Calculated properties

At the r²SCAN level, NdGa$_2$Al$_2$ (space group I4/mmm) (remark: without LO-TO splitting) shows a highest optical phonon frequency at Γ of 288 cm^-1.
According to GAM, Sr$_3$Mo$_2$Se$_7$ (space group I4/mmm) has a heat of formation of -0.56 eV/atom.
At the r²SCAN+rVV10 level, Y4Ta19Bi4Sb6O4 (space group P1) shows a shear elastic modulus of 61 GPa and an elastic modulus of 158 GPa.
According to r²SCAN, Y2Fe2CP2 (space group C2/m) has a d ln M/d ln V of 4.42 and a hydrostatic bulk modulus of 89.7 GPa.